| Crystal | Space group | System | Theory | Result |
|---|---|---|---|---|
| Hf3PtS3Se5 | No. 156 | -1% biaxial strain in the (0001) plane | rVV10 | wavenumber of the lowest-lying optical phonon at the Brillouin zone centre (negative if imaginary) 16.52 1/cm |
| AsGa4PSb2 | No. 25 | - | GGA-PBEsol | wavenumber of the lowest-lying optical phonon at the Brillouin zone centre (negative if imaginary) 45.58 1/cm; mean phonon thermal conductivity κph at a temperature of 300 K 14.76 W/(m·K); average κL at 300 K (isotopically pure) 15.01 W/(m·K) |
| intermetallic W3Hg | No. 223 | - | GGA-PBEsol | wavenumber of the lowest-lying optical phonon at the Brillouin zone centre (negative if imaginary) 64.28 1/cm |
| eta-AuSn4 | Ccce | +0.8% uniaxial strain along [001] | GGA-PBEsol | wavenumber of the lowest-lying optical phonon at the Brillouin zone centre (negative if imaginary) 30.53 1/cm |
| magnesium scandium oxide (MgSc2O) | No. 166 | - | HSE12s | wavenumber of the lowest-lying optical phonon at the Brillouin zone centre (negative if imaginary) 139.5 1/cm |
| lutetium hafnium nitride (Lu2HfN3) | No. 164 | - | HSE06 | wavenumber of the lowest-lying optical phonon at the Brillouin zone centre (negative if imaginary) 101.9 1/cm |
| Ag2CuSbTe4 | No. 121 | +2% uniaxial strain along [100] | r²SCAN | wavenumber of the lowest-lying optical phonon at the Brillouin zone centre (negative if imaginary) 36.99 1/cm |
| intermetallic LaPtPdAu | No. 47 | - | PET-OMAD-S (machine-learned potential) | wavenumber of the lowest-lying optical phonon at the Brillouin zone centre (negative if imaginary) 71.43 1/cm |